DFT results

| Formula | Space group | System | Theory | Result | measured |
|---|---|---|---|---|---|
| ThAl | Cmcm, No. 63 | - | r2SCAN+rVV10 | density ρ 8.05 g/cm^3; energy relative to the most stable decomposition products 25 meV atom⁻¹; cohesive energy of the solid 5.39 eV per atom; N(EF) 0.85 per eV per atom | density = 8.111 g/cm³ (X-ray density) |
| NaTaS3 | C2/m | - | DFT-r2SCAN | density ρ 5.31 g/cm^3; cohesive energy of the solid 4.74 eV per atom | - |
| MoN | I41md, No. 109 | non-spin-polarized | DFT-r2SCAN | density ρ 9.08 g/cm^3; cohesive energy of the solid 5.65 eV per atom; N(EF) 0.393 per eV per atom | MoN (hexagonal): density = 9.18 g/cm³ (theoretical (full) density) |
| ZrTiAs | I4/mmm | - | DFT-r2SCAN | density ρ 6.69 g/cm^3; energy relative to the most stable decomposition products -85 meV atom⁻¹; cohesive energy of the solid 5.51 eV per atom; N(EF) 0.47 per eV per atom | - |
| Mg3CdSe4 | P-43m, No. 215 | - | DFT-PBEsol | density ρ 3.905 g/cm^3; mean distance to the closest neighbouring atom 2.578 angstrom; unit-cell parameter a 5.973 angstrom; average nearest-neighbor distance at the 4-coordinate Cd site 2.638 angstrom | - |
| nitratine (NaNO3) | R-3c, No. 167 | - | r2SCAN+rVV10 | density ρ 2.38 g/cm^3; energy relative to the most stable decomposition products -255 meV atom⁻¹; cohesive energy of the solid 3.94 eV per atom | density = 2.2 g/cm³ (nitratine), cohesive energy = 1795.4 kJ/mol, or 3.7216 eV per atom (298 K) |
| Ti2Rh4Sn3 | R-3m, No. 166 | - | DFT-r2SCAN | density ρ 9.27 g/cm^3; cohesive energy of the solid 5.20 eV per atom; N(EF) 0.52 per eV per atom | - |
| Ba2Mn2CuAlP4 | Pccm | - | DFT-r2SCAN | density ρ 4.75 g/cm^3; energy relative to the most stable decomposition products -8 meV atom⁻¹; cohesive energy of the solid 4.12 eV per atom | - |